First-principles data

r2SCAN predicts that antiperovskite CuNi₃N has a total spin moment of 1.02 μB per formula unit.
r2SCAN predicts that Al₁₁Cu₅Li₁₆ (P4̄m2, No. 115) has a total spin moment of 0.00 μB per formula unit.